Compound & Symmetry & Case & Method & Result \\
\hline
BGaP₂ & P4̄m2 & pressure: 4.5 GPa & GGA-PBE & calculated smallest direct gap 0.672 eV \\
Bi2InTe4I & C2/m & - & r²SCAN & net magnetic moment 0.0 μB/atom \\